Calculated properties

Ru2Nb3N5 in R-3m, #166
functional: r2SCAN
volume of the conventional unit cell (hexagonal axes): 310.2 Å³
number of formula units Z: 3